We ran r²SCAN+rVV10 on C4H13Cl2N5O2 in C2/c, No. 15 and found that its enthalpy of formation is -0.5 eV/atom.
We ran r²SCAN+rVV10 with HSE06 band edges on a Te-site vacancy (V_Te) in Sb2TeSe2 in R-3m, No. 166 (remark: further charges may be stable) and found that its (2+/0) charge transition level above the VBM is 0.35 eV and its (2+/0) charge transition level below the CBM is 0.38 eV.
We ran PBEsol on ScKTe2 in P6_3/mmc, No. 194 and found that its enthalpy of formation is -1.2 eV/atom.
When RbCsS2 in Pnma, No. 62 is calculated with HSE06, the theoretical smallest valence-to-conduction band separation at the same k-point is 2.86 eV and the theoretical E_gap with SO coupling is 2.75 eV.
When Pt9GaSn2 in P4/mmm is calculated with r²SCAN, the DOS at EF is 0.41 per eV per atom.
When n-type conduction in Sr3Se2S in P-3m1, No. 164 is calculated with HSE06 + SOC, the maximum power factor per unit relaxation time (PF/τ) at 300 K is 10 ×10¹⁰ W/(m K² s), the maximum power factor per unit relaxation time (PF/τ) at 600 K is 29 ×10¹⁰ W/(m K² s) and the maximum power factor per unit relaxation time (PF/τ) at 900 K is 52 ×10¹⁰ W/(m K² s).
We ran r²SCAN on TlAc2OsO8 in P-1 and found that its energy above the ground-state hull is 47 meV/atom, its cohesive energy is 5.43 eV/atom, its mass density is 8.85 g/cc and its ΔEf with SOC is -2.092 eV/atom.
We ran r²SCAN+U shifted to the HSE06 gap on NaMn6P7O24 in P2_1/m, No. 11 and found that its static refractive index n(0) is 1.66, its ion-clamped dielectric constant is 2.76, its RI at 589 nm is 1.68, its long-wavelength birefringence is 0.015, its Δn at 589 nm is 0.016 and its constringence is 67.
When Sn3In3Ca2 in Pmmm, No. 47 is calculated with r²SCAN, the resistivity × MFP, worst axis is 12.3 ×10⁻¹⁶ Ω m².
When Ga4V2Nb in I4/mmm, No. 139 is calculated with r²SCAN (remark: The state that began with all its spins parallel has lost its moments, and lies 128 meV per spin above this order in r2SCAN, which is far less than parallel spins do in the model. So its spins don't follow the model, and none of these values can be relied on), the Néel transition temperature is 1020 K, the mean-field ordering temperature is 1500 K, the spin-wave bandwidth is 655 meV, the max. magnon speed is 170 km/s and the minimum spin-wave velocity is 120 km/s.
We ran r²SCAN on La6N5F in C2/m, No. 12 and found that its width of the energy range where the principal components of Re ε differ in sign is 0.00 eV and its absorptive part ε2 of the interband dielectric function averaged from 800 to 2500 nm is 2.0.
When Zn7PdCa2 in P-4m2, No. 115 is calculated with r²SCAN, the ε1 at 633 nm is -19 and the ε2 at 633 nm is 8.9.